formula	space group	method	remark	result
BiSc11W12O48	P2/m	r2SCAN+U	with spin-orbit coupling	formation energy with respect to competing phases 27 meV per atom
monoclinic SbTe2Se6	No. 12	r2SCAN+rVV10	with spin-orbit coupling	formation energy with respect to competing phases 42 meV per atom
monoclinic LaTh3C4	No. 8	r2SCAN+rVV10	with spin-orbit coupling	formation energy with respect to competing phases 75 meV per atom
rhombohedral ordered Na0.5Li0.5Ag3NiPdO6	No. 146	r2SCAN+U	-	formation energy with respect to competing phases 32 meV per atom
hexagonal V4BP3	No. 194	DFT (r2SCAN)	-	formation energy with respect to competing phases 98 meV per atom; DOS at E_F 0.53 per eV per atom
tetragonal ZrNb3Fe8	No. 115	DFT (r2SCAN)	-	formation energy with respect to competing phases 18 meV per atom; DOS at E_F 0.78 per eV per atom